Calculated properties

FeAl2N3 (No. 119) | r2SCAN, quasi-harmonic to first order, at constant pressure, with the electrons' part, if any | heat capacity at constant pressure at 300 K (r2SCAN) 97.8 J/(mol K)